Calculated properties

VNa₃Cl₆ (C2, No. 5) / r2SCAN+U+rVV10 shifted to the HSE06 gap / direct absorption edge (α = 1 μm⁻¹): 3.17 eV / calculated blueshift of the absorption onset from the bandgap: 0.16 eV / direct absorption edge (α = 10 μm⁻¹): 4.73 eV / direct absorption coefficient at 589 nm: 0.00 per μm / theoretical maximum power conversion efficiency of a 0.5 μm thick solar cell from direct absorption: 1.1 %
W₃V₃Si₂ (R32, No. 155) / r2SCAN / ε2 at 0.5 eV excluding the intraband (Drude) term: 52 / ε2 at 0.75 eV excluding the intraband (Drude) term: 53 / ε2 at 1 eV excluding the intraband (Drude) term: 46 / ε2 at 1.25 eV excluding the intraband (Drude) term: 41 / ε2 at 1.5 eV excluding the intraband (Drude) term: 38 / ε2 at 2 eV excluding the intraband (Drude) term: 34
Fe₈WSc₃ (R3m, No. 160) / r2SCAN / Fermi-level DOS including spin-orbit effects: 0.54 per eV per atom / E_coh (SOC): 4.77 eV per atom
Bi₂Ca₄Sb (I4̄2d, No. 122) / r2SCAN+rVV10 / shear modulus μ: 19.3 GPa / tensile modulus: 50.0 GPa / negative ratio of transverse to axial strain: 0.29 / calculated density: 5.36 g cm⁻³ / bulk modulus of elasticity: 40.4 GPa / universal anisotropy index A^U: 0.50
Ti₃CrMg₂S₈ (R3̄m, No. 166) / r2SCAN + SOC / titanium orbital moment m_orb for S ∥ a: -0.013 μB
Ba6Hf5S16 (I4/mmm) / r2SCAN + SOC (remark: The undoped crystal's own electrons and holes change the coefficient by 10 μV/K or more up to 10¹⁹ per cm³ at 900 K, and the second set's often at heavier doping and lower temperature too. Those values, of which some even have their sign reversed, hang on the gap, and on giving electrons and holes the same relaxation time. r2SCAN usually makes a gap too narrow. HSE06 gives these bands a gap of 1.32 eV) / Seebeck coefficient along a at zero doping and T = 600 K: -514 μV/K / Seebeck coefficient along a at zero doping and T = 900 K: -344 μV/K
PtRhRuZr (Pmmm, No. 47) / r2SCAN / L*: 77 / CIELAB a*: 2 / b* coordinate in CIELAB colour space: -4 / CIELAB chroma C*: 4
PtRhHfSc (F4̄3m, No. 216) / r2SCAN / R at λ = 450 nm: 26 % / R at λ = 550 nm: 38 % / R at λ = 633 nm: 68 % / R at λ = 650 nm: 70 %
RuTiSi (Pnma, No. 62), electrons / r2SCAN + SOC (remark: The undoped crystal's own electrons and holes change the coefficient by 10 μV/K or more up to 10²¹ per cm³ at 300 K, up to 10²¹ at 600 K and up to 10²¹ at 900 K, and the second set's often at heavier doping and lower temperature too. Those values hang on the overlap, and on giving electrons and holes the same relaxation time. HSE06 gives these bands no gap) / peak relaxation-time-normalized power factor at 300 K: 6.0 ×10¹⁰ W/(m K² s) / peak relaxation-time-normalized power factor at 600 K: 15 ×10¹⁰ W/(m K² s) / peak relaxation-time-normalized power factor at 900 K: 12 ×10¹⁰ W/(m K² s)
amorphous Ge36Se64 / r2SCAN+rVV10 (remark: a learned potential made the glass) / mass density (ρ): 4.201 g cm⁻³ / tensile modulus: 17.426 GPa / CN_avg: 2.713 / average bond length d_avg: 2.386 Å / energy of formation: -0.198 eV per atom
IrLi₂F₆ (P4₂/mnm, No. 136) / r2SCAN / magnetic moment at the Ir site: 0.51 μB
Al₂B₃P₄N (R3m, No. 160) / PBEsol / wavenumber of the lowest-lying optical phonon at the Brillouin zone centre (negative if imaginary): -101.9 cm^-1